tetragonal Pd6CuAu (space group P4/mmm) by r²SCAN -> energy above the ground-state hull 1 meV per atom, E_coh 4.05 eV atom⁻¹, D(EF) 1.10 per eV per atom, bare linear specific-heat coefficient γb 20.72 mJ/(mol K²), mass per unit volume 12.57 g/cc, formation enthalpy with spin-orbit coupling -0.062 eV atom⁻¹